Ba2 Ga1 S5 Y1 [P-1], n-type conduction by r²SCAN + SOC -> thermoelectric power (TEP) at 300 K with doping of 1e+18 per cubic centimetre -440 μV/K, thermoelectric power (TEP) at 300 K with doping of 1e+19 per cubic centimetre -246 μV/K, thermoelectric power (TEP) at 300 K with doping of 1e+20 per cubic centimetre -88 μV/K, thermoelectric power (TEP) at 300 K with doping of 1e+21 per cubic centimetre -17 μV/K
LaYbS3 [Cmcm] by r2SCAN -> 450 nm reflectance 22 %, 550 nm reflectance 21 %, 633 nm reflectance 19 %, 650 nm reflectance 19 %
Ga1 In1 Mg1 Te4 [I-4] by r²SCAN+rVV10 -> modulus of rigidity 16.4 GPa, E-modulus 41.6 GPa, Poisson coefficient 0.27, density ρ 5.12 g/cm^3, bulk modulus B 30.2 GPa, universal anisotropy index A^U 0.92
Ag4 Cu1(101) slab [I4/m], 10.0 Å film by HSE06 (remark: doubtful: it includes the strain energy of another functional's geometry) -> surface energy per unit area 1.00 J/m^2